Calculated properties

| Crystal | Symmetry | Case | Functional | Result |
|---|---|---|---|---|
| film of Xe (100) (Fm-3m) on CsS (011) (Immm) | - | - | r²SCAN+rVV10 | ideal work of separation 0.111 J m⁻²; minimum interfacial distance 4.02 Å; dipole-induced potential shift at the interface 0.0906 eV |
| Ti2ZrBa3O9 | P-3m1 | - | r²SCAN with spin–orbit coupling | energy separation of the spin-split valence bands 0.00 meV; valence-band spin-splitting constant 0.00 eV Å; conduction-band spin splitting Δc 0.00 meV; conduction-band spin-splitting coefficient α 0.00 eV Å |
| CuCaBa | Cmcm | - | r2SCAN | volume scaling exponent of the magnetic moment 1.05 |
| AgMg2AlSe4 | I-42m | holes | HSE06 with spin–orbit coupling | Seebeck coefficient (1e+18 cm⁻³ doping, 300 K) 721 uV/K; Seebeck coefficient (1e+19 cm⁻³ doping, 300 K) 523 uV/K; Seebeck coefficient (1e+20 cm⁻³ doping, 300 K) 328 uV/K; Seebeck coefficient (1e+21 cm⁻³ doping, 300 K) 144 uV/K |
| InTl4SbCl12 | P4/mmm | - | r²SCAN+rVV10 | thallium electric field gradient (Vzz) 1.81 ×10²¹ V/m²; electric field gradient asymmetry η at the thallium nucleus 0.80; indium electric field gradient (Vzz) -1.84 ×10²¹ V/m²; electric field gradient asymmetry η at the indium nucleus 0.00; In quadrupolar coupling constant CQ (absolute value) 34.4 MHz; highest In NQR frequency 5.73 MHz |
| TaTiS3 | P2_1/m | - | r2SCAN | ε2^inter(0.5 eV) 45; ε2^inter(0.75 eV) 45; ε2^inter(1 eV) 29; ε2^inter(1.25 eV) 14; ε2^inter(1.5 eV) 9.1; ε2^inter(2 eV) 7.1 |
| MgRh4Zn5 | C2/m | - | r2SCAN | calculated E_gap 0.00 eV |
| PuNi3Cs2F12 | C2/m | - | r²SCAN+U | enthalpy of formation -2.90 eV atom⁻¹ |